Within DFT-PBEsol, BaCu2In (Pmma) is found to have a V/N of 23 Å3/atom. A neutral vacancy on the Fe sublattice (VFe) in Sr2Fe3O3Se2 (Pbam) (site 2a at 0 0 0, Fe-rich) was studied in DFT (r2SCAN), where its unrelaxed formation energy E_f equals 1.06 eV and its ΔM_tot equals 4 μ_B. LiV4O10 (P1) was studied in r2SCAN+U, where its electron effective mass m* equals 3.70 mₑ. Within r2SCAN+rVV10, Ga2BiP (I-42d) is found to have an electron eff. mass (ab plane) of 0.030 mₑ and an effective mass of electrons along the crystallographic c axis of 0.022 mₑ. MgAl2Te4 (R-3m) was studied in BEEF-vdW, where its wavenumber of the lowest-lying optical phonon at the Brillouin zone centre (negative if imaginary) equals 20.69 1/cm. Within DFT (r2SCAN), a neutral vacancy on the Sc sublattice (VSc) (site 2 of 2) in Sc2InN3 (C2/c) (36-atom cell) (remark: doubtful: a missing or small moment may come from starting with too little spin, or none) is found to have a calculated width of the largest electronic gap close to E_F of 2.090 eV. Within DFT (r2SCAN), MgSc2S4 (Pnma) is found to have an effective hole mass parallel to a of 0.36 mₑ, an effective mass of holes in the b direction of 0.75 mₑ and a hole effective mass along the c axis of 1.2 mₑ. Within hybrid DFT (HSE06), NaYSi2O6 (C2/c) is found to have a calculated E_g^dir of 6.75 eV and a calculated band gap with SOC of 6.75 eV. GaTi4Se8 (F-43m) was studied in DFT (r2SCAN), where its distance between the nearest gallium and selenium atoms equals 2.43 Å and its distance between the nearest titanium and selenium atoms equals 2.50 Å. KLaP4O12 (P21) was studied in DFT (r2SCAN), where its root-mean-square displacement of potassium atoms along a at 298 K equals 0.124 Å, its RMS atomic displacement (K, b axis, 298 K) equals 0.197 Å, its square root of the c-axis mean-square displacement (MSD) of K at 298 K equals 0.125 Å, its root-mean-square displacement of lanthanum atoms along a at 298 K equals 0.078 Å, its RMS atomic displacement (La, b axis, 298 K) equals 0.080 Å and its square root of the c-axis mean-square displacement (MSD) of La at 298 K equals 0.078 Å. BaCo2Sn8 (Cccm) was studied in DFT (r2SCAN), where its bulk modulus B equals 58 GPa. Within r2SCAN+U, the (100) surface of Ba2Ni2ClF7 (P21/m) (ending in 2 F over 2 F and Ba) is found to have a local moment on the nickel atoms nearest the surface of 1.71 μ_B.